Task: estimate the HSE result for Pd₂TiO₆ [C2/m].
Answer: theoretical Eg 1.79 eV

Task: estimate the r²SCAN result for Ta₇Al [Pm-3].
Answer: theoretical Eg 0.00 eV

Q: What does LDA give for Sr₂TiNbO₆ [C2/m]?
A: The theoretical Eg is 0.00 eV.

Q: What does TPSSh give for K₂PbSe₂O₈ [R-3m]?
A: The theoretical Eg is 4.79 eV.

Q: What does HISS give for Sr2Sc2O5 [P4/mmm] (on the lattice of Sr2Lu2O5)?
A: The theoretical Eg is 4.05 eV.

Task: estimate the r²SCAN result for Sr2ZnNbO6 [C2/m].
Answer: theoretical Eg 0.00 eV

Q: What does HSE give for AcRe₂O₈Br [C2/m]?
A: The theoretical Eg is 3.85 eV.

Task: estimate the TASK result for C₁₄H₈N₂ [P2₁] (remark: doubtful: this method may have relaxed the cell to another structure than the given one).
Answer: theoretical Eg 3.14 eV

Task: estimate the r2SCAN0 result for parawollastonite (CaSiO3) [P21/c].
Answer: theoretical Eg 7.85 eV

Task: estimate the HSE result for Hf2VS4 [C2/m].
Answer: theoretical Eg 0.00 eV

Q: What does rSCAN give for 51R-SiC [R3m] (+3.6% uniaxial strain along [0001])?
A: The theoretical Eg is 2.23 eV.
In the lab, unstrained SiC (6H) shows a band gap of 3.0 eV (indirect, approximate).

Task: estimate the r2SCAN+rVV10 result for (SF₃)(BF₄) [P6₃mc].
Answer: theoretical Eg 6.43 eV

Q: What does HSE give for Cd₃Hg₃Se₂TeS₃ [Cm]?
A: The theoretical Eg is 0.48 eV.

Q: What does HSE give for Ba₃SrSn₂S₈ [C2]?
A: The theoretical Eg is 3.60 eV.

Task: estimate the PBE0 result for SmPO4 [P21/c] (remark: 4f levels left out).
Answer: theoretical Eg 8.36 eV

Q: What does SOGGA give for WMoPd4 [P4/mmm]?
A: The theoretical Eg is 0.00 eV.

Q: What does HSEsol give for the (10-10) surface plane of V₂Mo₃Cr₄ [P-3m1] (10.9 Å film)?
A: The theoretical Eg is 0.00 eV.

Q: What does r2SCAN+rVV10 give for InGaAsP [R3m]?
A: The theoretical Eg is 0.35 eV.

Q: What does HSE give for Ge8Te7Se [R3m]?
A: The theoretical Eg is 0.62 eV.

Q: What does HSE give for RbLi3U4S12 [Im-3]?
A: The theoretical Eg is 2.21 eV.

Q: What does LDA give for a (100) thin film of Ti₂MoAl₃ (about 8 Å thick (on the ordered crystal's own axes), with Ga for the outermost Al)?
A: The theoretical Eg is 0.00 eV.

Q: What does HSE give for the (110) surface plane of Nb₂VW [Fm-3m] (4.5 Å film)?
A: The theoretical Eg is 0.00 eV.

Task: estimate the r2SCAN+rVV10 result for BiGa₂O₅ [Pnma].
Answer: theoretical Eg 0.00 eV

Task: estimate the HSE result for Tb3ScS6 [Ia-3] (remark: 4f levels left out).
Answer: theoretical Eg 2.95 eV